{"compound": "SnI2O6F2", "space_group": "P21, No. 4", "method": "at 800 nm, r2SCAN carried to HSE06's gap by Miller's rule", "largest nonlinear optical coefficient d at 800 nm with all waves polarised in the same direction [pm/V]": 1.41, "d_powder at 800 nm [pm/V]": 0.63, "nonlinear optical figure of merit d²/n³ for phase matching at 800 nm [pm²/V²]": 0.01, "maximum phase-matched effective nonlinear coefficient at 800 nm [pm/V]": 0.24}